DFT results

We ran r²SCAN+rVV10 shifted to the HSE06 gap on Cl$_8$H$_2$IrRb (space group No. 2) and found that its theoretical optical absorption onset relative to E$_g$ is 0.02 eV, its photon energy at which the direct absorption coefficient reaches 10 μm⁻¹ is 1.23 eV, its α at 589 nm (direct transitions only) is 20 per μm and its theoretical maximum power conversion efficiency of a 0.5 μm thick solar cell from direct absorption is 31.7 %.

When LiCa2YSe4 (space group P2/m) is calculated with r²SCAN shifted to the HSE06 gap, the theoretical optical absorption onset relative to E$_g$ is 1.26 eV, the photon energy at which the direct absorption coefficient reaches 10 μm⁻¹ is 3.55 eV, the α at 589 nm (direct transitions only) is 0.00 per μm and the theoretical maximum power conversion efficiency of a 0.5 μm thick solar cell from direct absorption is 2.9 %.

We ran r²SCAN+rVV10 shifted to the HSE06 gap on the lithium plutonium bromide Li$_2$Pu$_2$Br$_7$ (space group No. 2) and found that its theoretical optical absorption onset relative to E$_g$ is 0.01 eV, its photon energy at which the direct absorption coefficient reaches 10 μm⁻¹ is 0.70 eV, its α at 589 nm (direct transitions only) is 0.43 per μm and its theoretical maximum power conversion efficiency of a 0.5 μm thick solar cell from direct absorption is 13.1 %.

We ran r²SCAN+rVV10 shifted to the HSE06 gap on Fr2NbIBr5 (space group I4mm) and found that its theoretical optical absorption onset relative to E$_g$ is 0.34 eV, its photon energy at which the direct absorption coefficient reaches 10 μm⁻¹ is 1.63 eV, its α at 589 nm (direct transitions only) is 0.00 per μm and its theoretical maximum power conversion efficiency of a 0.5 μm thick solar cell from direct absorption is 11.3 %.